Sb₂SeTe₂ (P2₁/m, #11), 2D sheet, 2-layer
functional: TASK
surface electron affinity: 3.95 eV

(1 1 0) PdRb₂F₃Cl surface (Amm2, #38), thickness t = 7.1 Å
functional: vdW-DF3-opt1
surface electron affinity: 3.17 eV

Sr2YbTaO6 (P21/c), (001) surface, ending in O over 2 Sr, from the bulk band edges
functional: r²SCAN
surface electron affinity: 2.73 eV

InCaBr₃, (010)-oriented film, thickness ~14 Å, Tl replacing the outermost In atoms
functional: PBEsol
electron affinity: 2.70 eV

(1 1 1) ScYSrTe₄ surface (P2/m, #10), Te-terminated, with SrYScTe₂ beneath, from the bulk band edges
functional: r2SCAN+rVV10
surface electron affinity: 4.14 eV

(0 1 0) HgAg₂GeS₃Te surface (Cm, #8), thickness t = 4.0 Å
functional: HISS
surface electron affinity: 3.66 eV

(145̄0) Bi₆TeO₁₂ surface (R3̄, #148), terminated by 2 Bi (out of Bi₆TeO₄), with 2 O, 2 O, Bi₄TeO₄ (out of Bi₆TeO₄) and 2 O beneath, from the bulk band edges
functional: r²SCAN
surface electron affinity: 2.30 eV

takedaite (calcium orthoborate), (101̄1) surface, O-terminated, with CaBO beneath, from the bulk band edges
functional: r²SCAN
surface electron affinity: -1.63 eV

(0 1 0) VSrF₅ surface (P2₁/c, #14), terminated by half a layer of F, with F beneath, from the bulk band edges
functional: HSE06
surface electron affinity: 3.54 eV

(0 1 0) Ti₂ZnSrO₆ surface (C2/c, #15), Zn-terminated, with 2 O and Sr beneath, from the bulk band edges
functional: r²SCAN
surface electron affinity: 2.28 eV

(0 0 1) Y₂CaS₄ surface (Pnma, #62), S-terminated, with Y beneath, from the bulk band edges
functional: r²SCAN
surface electron affinity: 4.03 eV

BiF3 (P-3c1), (10-10) surface, ending in F over BiF, F, F and BiF, from the bulk band edges
functional: HSE06
surface electron affinity: 1.75 eV

(1 1 0) A-site-ordered spinel Cr₄InCuS₈ surface, S-terminated, with CrS and CuInCr₂S₄ beneath, from the bulk band edges
functional: r²SCAN
surface electron affinity: 4.76 eV

(1 0 0) BiSO surface (I4/mmm, #139), thickness t = 3.9 Å
functional: r²SCAN
surface electron affinity: 3.35 eV

(213̄4) Nb₃ZrO₆ surface (R3̄, #148), Nb3ZrO6-terminated, with Nb3ZrO6 beneath, from the bulk band edges
functional: HSE06
surface electron affinity: 2.49 eV

(1 0 0) GaAgMg₂S₄ surface (I4̄2m, #121), thickness t = 8.5 Å
functional: PBEsol
surface electron affinity: 4.67 eV